Computed values

- Ir-Ga compound IrGa5 (space group I4/mcm): DFT-r2SCAN states at the Fermi level 0.32 per eV per atom